- rhombohedral HfZrIrW$_3$ (R3m, rhombohedral): r2SCAN+D3(BJ) unit cell volume (hexagonal axes) 317.7 Å³, number of atoms in the cell 18
- tetragonal Ta$_2$NbO$_6$ (P4$_2$/mnm, tetragonal): r2SCAN+D3(BJ) unit cell volume (18 atoms) 211.3 Å³
- In3PAs2 (Imm2): SevenNet-0 (machine-learned potential) unit cell volume 340.1 Å³, number of formula units Z 2
- V2S5 (P21/m): HSE06+D3(BJ) unit cell volume (14 atoms) 267.2 Å³, volume per atom 19.08 Å³
- tetragonal Li$_2$BiF$_5$ (I4/m, tetragonal): SevenNet-l3i5+D3(BJ) (machine-learned potential) unit cell volume 243.3 Å³, number of atoms in the cell 16
- monoclinic RbNiPaTe$_3$ (P2$_1$/m, monoclinic): r2SCAN+rVV10 unit cell volume (12 atoms) 394.3 Å³
- tetragonal UCo$_2$Ga$_2$ (I4/mmm, tetragonal): r2SCAN meta-GGA unit cell volume 161.5 Å³, number of atoms in the cell 10
- orthorhombic Zn$_2$Al$_3$As$_3$Te$_2$ (Imm2, orthorhombic): r2SCANh unit cell volume (Z = 2) 498.2 Å³
- monoclinic Sn$_3$GeSi$_2$N$_8$ (C2, monoclinic): DFT (PBE) unit cell volume (28 atoms) 355.2 Å³
- monoclinic In$_4$Ga$_2$PAs$_5$ (Cm, monoclinic): SevenNet-l3i5 (machine-learned potential) unit cell volume (Z = 2) 649.9 Å³, volume per atom 27.08 Å³
- tetragonal YIr$_2$GaSi (P4/nmm, tetragonal): r2SCAN meta-GGA unit cell volume (10 atoms) 171.0 Å³
- trigonal In$_4$NAs$_3$ (P3m1, trigonal): r2SCAN+SOC unit cell volume 200.1 Å³, number of formula units Z 1
- orthorhombic ZrVNiSi$_3$ (Amm2, orthorhombic): HSE06 hybrid DFT unit cell volume (12 atoms) 172.7 Å³
- orthorhombic TbCoGa (Pnma, orthorhombic): DFT (PBE) unit cell volume (Z = 4) 213.4 Å³, volume per atom 17.78 Å³
- monoclinic Be$_3$ReO$_3$N$_2$H (Pm, monoclinic): r2SCAN+rVV10 unit cell volume (40 atoms) 307.6 Å³
- orthorhombic Ba$_2$Ge$_2$O$_5$S (Pmm2, orthorhombic): MACE-MPA-0 (machine-learned potential) unit cell volume 162.0 Å³, number of atoms in the cell 10, volume per atom 16.20 Å³
- monoclinic NiCu$_6$ (C2/m, monoclinic): MEAM (force field) unit cell volume (Z = 2) 163.3 Å³
- Sn4Se5S (C2/m): r2SCAN+rVV10 unit cell volume (20 atoms) 533.2 Å³
- tetragonal Mo$_6$AgC (P4/nmm, tetragonal): r2SCAN meta-GGA unit cell volume (48 atoms) 703.7 Å³
- LaThPd2Si6 (P4mm): r2SCAN meta-GGA unit cell volume (10 atoms) 181.2 Å³
- tetragonal YNbO$_4$ (P$\bar{4}$m2, tetragonal): DFT (PBEsol) unit cell volume 67.64 Å³, number of formula units Z 1, volume per atom 11.27 Å³
- trigonal Fr$_2$MgZnI$_6$ (P$\bar{3}$m1, trigonal): optB88-vdW unit cell volume 404.7 Å³, number of atoms in the cell 10
- tetragonal TiNbO$_4$ (I$\bar{4}$m2, tetragonal): PET-OMat-S (machine-learned potential) unit cell volume (12 atoms) 154.4 Å³
- alpha-PbF$_2$ (Pnma, orthorhombic): DFT (PBEsol) unit cell volume 188.5 Å³, number of formula units Z 4